PBE run on Mn₂V₄Si₃Ge₂ in Ibam finished: volume of the conventional unit cell (44 atoms) = 579.9 Å³, volume per atom = 13.18 Å³
r²SCAN run on BaCu4Si2 in I4/mcm finished: volume of the conventional unit cell (28 atoms) = 452.5 Å³, volume per atom = 16.16 Å³
r²SCAN run on Hf₂CSn in R3m finished: volume of the conventional unit cell (hexagonal axes, 12 atoms) = 208.2 Å³
r²SCAN run on rhombohedral Bi in R-3m finished: volume of the conventional unit cell (hexagonal axes) = 220.8 Å³, number of atoms in the cell = 6, volume per atom = 36.80 Å³
PBE run on Pb₄SeTe₃ in P4/mmm finished: volume of the conventional unit cell (8 atoms) = 271.8 Å³
r²SCAN run on Ba₃Au₄In₂ in C2/m finished: volume of the conventional unit cell = 531.4 Å³, number of formula units Z = 2
PBEsol run on Be₄ZnCd₃Se₈ in P1 finished: volume of the conventional unit cell = 337.8 Å³, number of formula units Z = 1, volume per atom = 21.11 Å³
PBEsol run on CdZnSi₂P₄ in I-4 finished: volume of the conventional unit cell = 316.6 Å³, number of formula units Z = 2